Calculated properties

Within r2SCAN, monoclinic CuScS2 [C2/m] is found to have an isochoric specific heat capacity (298 K) of 0.525 J/g·K.
orthorhombic CsNa3P4O12·4H2O [Imm2] was studied in r2SCAN, where its isochoric specific heat capacity (298 K) equals 0.819 J/g·K.
Within r2SCAN+U, monoclinic ScTi2O5 [Cc] is found to have an isochoric specific heat capacity (298 K) of 0.680 J/g·K.
Ca2MoN3 [P-1] was studied in r2SCAN, where its isochoric specific heat capacity (298 K) equals 0.539 J/g·K.
trigonal MgNiCoF6 [P-31c] was studied in r2SCAN+U, where its isochoric specific heat capacity (298 K) equals 0.729 J/g·K.
tetragonal B2SeS2 [I4_1md] was studied in r2SCAN, where its isochoric specific heat capacity (298 K) equals 0.542 J/g·K.
Within r2SCAN+rVV10, triclinic Te3SeO8 [P-1] is found to have an isochoric specific heat capacity (298 K) of 0.396 J/g·K.
orthorhombic Sr2AgF8 [Immm] was studied in r2SCAN, where its isochoric specific heat capacity (298 K) equals 0.555 J/g·K.
orthorhombic CsGdCdSe3 [Cmcm] was studied in r2SCAN+rVV10, where its isochoric specific heat capacity (298 K) equals 0.227 J/g·K.
rhombohedral KAsF6 (potassium hexafluoroarsenate) [R-3] was studied in r2SCAN, where its isochoric specific heat capacity (298 K) equals 0.692 J/g·K.
Within r2SCAN, tetragonal AgAlGeO4 [I-4] is found to have an isochoric specific heat capacity (298 K) of 0.466 J/g·K.
Within r2SCAN, monoclinic Ba2Gd2Si4O13 [C2/c] is found to have an isochoric specific heat capacity (298 K) of 0.401 J/g·K.
Within r2SCAN+rVV10, monoclinic Cu2Al2Te3Se [C2] is found to have an isochoric specific heat capacity (298 K) of 0.290 J/g·K.
monoclinic BaBi2O4 [C2/m] was studied in r2SCAN+rVV10, where its isochoric specific heat capacity (298 K) equals 0.241 J/g·K.
orthorhombic CaTm2S4 [Pnma] was studied in r2SCAN, where its isochoric specific heat capacity (298 K) equals 0.319 J/g·K.
Within r2SCAN+rVV10, triclinic C20H20CoN2O8 [P-1] is found to have an isochoric specific heat capacity (298 K) of 1.01 J/g·K.
Within r2SCAN+U, orthorhombic BaV10O15 [Cmce] is found to have an isochoric specific heat capacity (298 K) of 0.551 J/g·K.
Within r2SCAN+rVV10, HgCdTe2 [Cm] is found to have an isochoric specific heat capacity (298 K) of 0.172 J/g·K.
Within r2SCAN+rVV10, UO2(OH)2 [Cmce] is found to have an isochoric specific heat capacity (298 K) of 0.353 J/g·K.
Within r2SCAN+U, GaMoO3 [C2/c] is found to have an isochoric specific heat capacity (298 K) of 0.437 J/g·K.
orthorhombic Sr3Cu2O5 [Immm] was studied in r2SCAN, where its isochoric specific heat capacity (298 K) equals 0.455 J/g·K.
Within r2SCAN+U, monoclinic AgMnV2O7 [C2] is found to have an isochoric specific heat capacity (298 K) of 0.548 J/g·K.
soddyite (U2SiO8·2H2O) was studied in r2SCAN, where its isochoric specific heat capacity (298 K) equals 0.411 J/g·K.
Within r2SCAN, cubic InAl3As4 [P-43m] is found to have an isochoric specific heat capacity (298 K) of 0.362 J/g·K.